compound; symmetry; functional; result
C₆H₈N₂O₄S; P2₁/m, monoclinic; SevenNet-0+D3(BJ) (machine-learned potential); "unit cell volume 412.1 Å³; number of atoms in the cell 42; volume per atom 9.811 Å³"
CsAu3S2; P-3m1; r2SCAN+rVV10; unit cell volume (6 atoms) 166.9 Å³
gadolinium tin oxide Gd₃SnO; Pm3̄m, cubic; r2SCAN meta-GGA; "volume of the conventional unit cell 113.1 Å³; number of formula units Z 1; volume per atom 22.63 Å³"
KBCl4; Pnma; r2SCAN meta-GGA; "unit cell volume 605.8 Å³; number of atoms in the cell 24"